DFT results

Crystal & Symmetry & Theory & Result \\
\hline
rock salt LaN & - & DFT-LDA & cell volume V (Z = 4) 141.9 Å³ \\
WO$_{3}$ & #129 & PET-OMAD-S (machine-learned potential) & unit-cell volume (8 atoms) 111.3 Å³; volume per atom 13.91 Å³ \\
NbCo$_{2}$Te$_{3}$ & #11 & r2SCAN+rVV10 & volume of the unit cell (Z = 2) 276.1 Å³; volume per atom 23.01 Å³ \\
Pt$_{2}$Ni$_{3}$B$_{2}$ & #12 & PET-OMat-S (machine-learned potential) & unit-cell volume 149.7 Å³; number of atoms in the cell 14; volume per atom 10.69 Å³ \\
NbMo$_{2}$C$_{2}$ & #166 & SevenNet-l3i5 (machine-learned potential) & volume of the conventional unit cell (hexagonal axes, Z = 3) 183.7 Å³ \\
Hf2V3Fe & R-3m & r2SCAN meta-GGA & conventional cell volume (hexagonal axes, 18 atoms) 281.9 Å³; volume per atom 15.66 Å³ \\
TaVC2 & R-3m & r2SCAN meta-GGA & conventional cell volume (hexagonal axes, 12 atoms) 121.6 Å³ \\
IrRh2Al4 & Cmmm & rev-vdW-DF2 & conventional cell volume 208.2 Å³; number of formula units Z 2; volume per atom 14.87 Å³ \\
Sr4AsI5 & C2/m & rev-vdW-DF2 & cell volume V (20 atoms) 832.7 Å³ \\
TaNb$_{2}$N$_{3}$ & #8 & r2SCAN meta-GGA & cell volume (Z = 2) 130.2 Å³ \\
LiAuS2 & P42/mmc & r2SCAN meta-GGA & unit cell volume 161.8 Å³; number of atoms in the cell 8 \\
CeCo3B2 & P6/mmm, #191 & HSE06 hybrid DFT & cell volume V (Z = 1) 69.96 Å³; volume per atom 11.66 Å³ \\
CsNaZr6Co2P4S4 & R-3m & r2SCAN meta-GGA & volume of the unit cell (hexagonal axes) 1024 Å³; number of atoms in the cell 54 \\
NdOI & #129 & MACE-MPA-0 (machine-learned potential) & unit cell volume 160.2 Å³; number of formula units Z 2 \\
In$_{2}$Al$_{3}$As$_{5}$ & #44 & DFT (PBEsol) & unit cell volume 496.1 Å³; number of formula units Z 2 \\
SrMo$_{2}$N$_{3}$ & #187 & r2SCAN meta-GGA & cell volume V 68.64 Å³; number of formula units Z 1 \\
W$_{3}$TeSe$_{2}$S$_{3}$ & #36 & r2SCAN+rVV10 & unit cell volume (Z = 4) 739.1 Å³; volume per atom 20.53 Å³ \\
ZrV2O5 & C2/c & r2SCAN+U & cell volume (Z = 4) 355.5 Å³; volume per atom 11.11 Å³ \\
Ba2Au6SiGe & P4mm & PET-OMat-S (machine-learned potential) & unit-cell volume 237.0 Å³; number of atoms in the cell 10; volume per atom 23.70 Å³ \\
Y3MgH4 & P-43m & r2SCAN meta-GGA & unit cell volume (8 atoms) 139.0 Å³; volume per atom 17.38 Å³ \\
CaZnAs & #12 & r2SCAN meta-GGA & cell volume (12 atoms) 271.9 Å³ \\
GaAl$_{3}$As$_{2}$PSb & #6 & PET-OMat-S (machine-learned potential) & volume of the unit cell 196.2 Å³; number of formula units Z 1 \\
LaTiPt$_{2}$Al & #119 & r2SCAN meta-GGA & conventional cell volume (Z = 2) 200.8 Å³ \\
SrLi$_{2}$Y$_{3}$S$_{6}$ & #12 & DFT (PBEsol) & cell volume V (24 atoms) 507.8 Å³; volume per atom 21.16 Å³ \\
RbTbSe$_{2}$ & #166 & MS2 & volume of the unit cell (hexagonal axes, Z = 3) 364.7 Å³; volume per atom 30.39 Å³ \\
alpha-LiH2N & I-4 & r2SCAN+D4 & volume of the unit cell (32 atoms) 246.2 Å³; volume per atom 7.695 Å³ \\
Ag4PtSe3 & C2/c & r2SCAN+rVV10 & unit cell volume (64 atoms) 1252 Å³; volume per atom 19.57 Å³ \\
IrPt$_{5}$ & #10 & PET-OMAD-S (machine-learned potential) & cell volume 89.01 Å³; number of atoms in the cell 6; volume per atom 14.84 Å³ \\
As$_{2}$O$_{3}$ & #132 & DFT (PBEsol) & volume of the unit cell (Z = 2) 125.0 Å³ \\
FeCo$_{4}$ & #87 & r2SCAN meta-GGA & unit cell volume (10 atoms) 111.4 Å³ \\
Y$_{3}$H$_{4}$Cl$_{2}$ & #164 & r2SCAN+rVV10 & volume of the conventional unit cell 145.1 Å³; number of formula units Z 1; volume per atom 16.12 Å³ \\
In$_{7}$NP$_{6}$ & #44 & GFN1-xTB (tight binding) & volume of the conventional unit cell (28 atoms) 704.4 Å³ \\